- ReGa2 (Fddd), (001) surface: DFT-r2SCAN (remark: on (001), next to Ga and Re) r2SCAN activation energy for N2 dissociation from the gas phase 1.06 eV, r2SCAN N2* dissociation barrier 2.11 eV, energy of the N2 dissociation transition state with the r2SCAN functional 1.056 eV, r²SCAN co-adsorption energy of adjacent N2 fragments -0.91 eV